C5H7I3N2 [P-1, #2] | r2SCAN with spin–orbit coupling | r2SCAN-calculated gap including spin-orbit effects 1.65 eV
AuAsF6 [F-43m] | r2SCAN with spin–orbit coupling | r2SCAN-calculated gap including spin-orbit effects 0.99 eV
C13H11Br2NO [P-1, #2] | r2SCAN with spin–orbit coupling | r2SCAN-calculated gap including spin-orbit effects 1.90 eV
CsLi2TlCl6 [Cm] | r2SCAN with spin–orbit coupling | r2SCAN-calculated gap including spin-orbit effects 2.49 eV
Sr2OTe [Cmcm, #63] | r2SCAN with spin–orbit coupling | r2SCAN-calculated gap including spin-orbit effects 1.99 eV
AlIrCl6 [C2, #5] | r2SCAN with spin–orbit coupling | r2SCAN-calculated gap including spin-orbit effects 2.50 eV
La2Te4O11 [C2/c, #15] | r2SCAN with spin–orbit coupling | r2SCAN-calculated gap including spin-orbit effects 3.84 eV
C7H6O4S [P21/c] | r2SCAN with spin–orbit coupling | r2SCAN-calculated gap including spin-orbit effects 3.10 eV
K2NbOF5 [I4, #79] | r2SCAN with spin–orbit coupling | r2SCAN-calculated gap including spin-orbit effects 5.20 eV
HfHTeBr [R3m, #160] | r2SCAN with spin–orbit coupling | r2SCAN-calculated gap including spin-orbit effects 1.55 eV
Cs2Sn(PO4)2 [P-3, #147] | r2SCAN with spin–orbit coupling | r2SCAN-calculated gap including spin-orbit effects 4.64 eV
Cs4KReO6 [C2/m] | r2SCAN with spin–orbit coupling | r2SCAN-calculated gap including spin-orbit effects 2.58 eV